## intermetallic Nb6Mo4CoRu (I4/mmm)
LDA results
total magnetic moment: 0.00 μB per formula unit

## Ta2MnNi9 (P4/mmm)
r²SCAN results
total magnetic moment: 0.00 μB per formula unit

## MnGeSeTe (R3m)
GGA-PBE results
remark: not the ground state
total magnetic moment: 5.0 μB per formula unit

## B5H9 (I4mm)
r2SCAN+D4 results
total magnetic moment: 0.00 μB per formula unit

## BPN2F2 (P21)
optB86b-vdW results
total magnetic moment: 0.00 μB per formula unit

## NaInC2O6 (R-3)
r²SCAN results
total magnetic moment: 0.00 μB per formula unit

## Pt2CoAl2 (I4/mmm)
TASK results
remark: other calculations of this phase find no net moment
total magnetic moment: 2.08 μB per formula unit

## Sc3SnC (scandium tin carbide) (Pm-3m)
r²SCAN results
total magnetic moment: 0.00 μB per formula unit

## CaSnTeO6 (Pna21)
r2SCAN+rVV10 results
total magnetic moment: 0.00 μB per formula unit

## intermetallic CoRu2Cu (P4/mmm)
LDA results
remark: another spin order may be lower
total magnetic moment: 0.63 μB per formula unit

## YbTe2 (P4/nmm)
r2SCAN+rVV10 results
total magnetic moment: 0.00 μB per formula unit

## Ra2SrCl6 (radium strontium chloride) (I4/mmm)
r2SCAN+rVV10 results
total magnetic moment: 0.00 μB per formula unit

## VO2 (vanadium oxide) (Pa-3)
TPSS results
total magnetic moment: 1.00 μB per formula unit

## OsPd8 (I4/mmm)
r²SCAN results
remark: doubtful: two programs disagree under PBEsol; another spin order may be lower
total magnetic moment: 3.63 μB per formula unit

## LuFe4Sn (F-43m)
r²SCAN results
total magnetic moment: 10.70 μB per formula unit

## intermetallic LiTiNiAl (I-4m2)
GGA-PBE results
total magnetic moment: 0.00 μB per formula unit

## CoPd4Pt4 (Cm)
GGA-PBEsol results
remark: another spin order may be lower
total magnetic moment: 4.26 μB per formula unit

## intermetallic Hf2Au2GaAl (P-4m2)
HSE06 results
total magnetic moment: 0.00 μB per formula unit

## KPtTaTe3 (P21/m)
r²SCAN results
total magnetic moment: 0.00 μB per formula unit

## galena (PbS)
optB86b-vdW results
total magnetic moment: 0.00 μB per formula unit

## FePtPdCu (I-4m2)
GGA-PBEsol results
total magnetic moment: 3.83 μB per formula unit

## monoclinic Ni3Ta
optB88-vdW results
total magnetic moment: 0.00 μB per formula unit

## alpha-PbO2-type MnF2
r2SCAN+U results
total magnetic moment: 0.00 μB per formula unit

## HfTi2O6 (hafnium titanium oxide) (Fddd)
r²SCAN results
total magnetic moment: 0.00 μB per formula unit

## YNiPtSi2 (P4/nmm)
r²SCAN results
total magnetic moment: 0.00 μB per formula unit

## W2Co3Cu (R-3m)
AM05 results
remark: another spin order may be lower
total magnetic moment: 2.67 μB per formula unit

## Ga3AlSbAs3 (Pmm2)
HSE06 results
total magnetic moment: 0.00 μB per formula unit

## SrMg2Br6 (R-3)
HSE06+D3 results
total magnetic moment: 0.00 μB per formula unit

## La2SF4 (P-3m1)
HSE06 results
total magnetic moment: 0.00 μB per formula unit

## Zn2ICl (P3m1)
r2SCAN+rVV10 results
total magnetic moment: 0.00 μB per formula unit

## Pb3Zn3TeO14P2 (P321)
r²SCAN results
total magnetic moment: 0.00 μB per formula unit

## Rb4GeSe4 (P42/nmc)
GGA-PBE results
total magnetic moment: 0.00 μB per formula unit